Simulation summary

With r²SCAN, we obtain for CaSi₃ in I4/mmm, #139 an absorption of a small sphere in water (400 to 700 nm) of 12 μm²/μm³ and an absorption of a small sphere in water (700 to 1350 nm) of 3.9 μm²/μm³.

Calculations on NaSnP in P6₃mc, #186 with r2SCAN+rVV10 and r2SCAN yield a strongest infrared line of 272 cm-1, a strongest infrared line's intensity of 603 km/mol, a total infrared intensity of 872 km/mol and a highest polar longitudinal frequency of 325 cm-1.

Calculations on a TaC contact on 3C-SiC(110) with r²SCAN yield an interface energy of 2.06 J/m².

With r2SCAN+rVV10, we obtain for Cs₂CuHgBr₅ in Cmc2₁, #36 a field gradient Vzz (Cu) of -2.83 ×10²¹ V/m², a field gradient's asymmetry (Cu) of 0.88, a quadrupole coupling size (Cu) of 15.0 MHz and a highest NQR line (Cu) of 8.44 MHz.

With GGA-PBEsol, we obtain for Li₃CrMo₂O₆ in C2/m, #12 (remark: not the ground state; doubtful) a formation energy of -1.95 eV/atom.

Calculations on hole carriers in SnGeS₃ in P2₁/c, #14 with r2SCAN+SOC yield a highest power factor over relaxation time (300 K) of 5.0 ×10¹⁰ W/(m K² s), a highest power factor over relaxation time (600 K) of 14 ×10¹⁰ W/(m K² s) and a highest power factor over relaxation time (900 K) of 23 ×10¹⁰ W/(m K² s).

Calculations on Ba₂YScS₅ in Cmc2₁, #36 with r2SCAN+SOC yield a valence spin splitting of 0.00 meV, a valence spin splitting coefficient α of 0.05 eV Å and a conduction spin splitting of 0.00 meV.

Calculations on Y3AsTe2 in P-3m1 with r²SCAN yield a lattice constant a of 4.247 Å, a lattice constant c of 10.66 Å, a density of 5.953 g/cm³, a mean distance to the nearest neighbour of 2.974 Å, a shortest distance from As to its first shell of neighbours of 2.876 Å and a longest distance from As to its first shell of neighbours of 2.876 Å.

With r²SCAN, we obtain for La₂Cu₃AuGa₄ in P4̄m2, #115 a states at Fermi level with spin-orbit coupling of 0.59 per eV per atom.

Calculations on GeS(100) with a PtCoO₂(0001) overlayer with r2SCAN+rVV10 (remark: this method failed a lab check: work of separation) yield a work of separation of 3.18 J/m².

With r2SCAN+rVV10, we obtain for CsTlHgCl₆ in P312, #149 an electron mass (in the ab plane) of 1.3 m_e and an electron mass (along c) of 1.2 m_e.

Calculations on C₇H₇Cl₂CuNO in P1̄, #2 with r2SCAN+rVV10 yield a nearest neighbours (H–C) of 1.08 Å, a nearest neighbours (C–O) of 1.24 Å, a nearest neighbours (N–C) of 1.33 Å, a nearest neighbours (N–Cu) of 1.99 Å and a nearest neighbours (Cu–Cl) of 2.23 Å.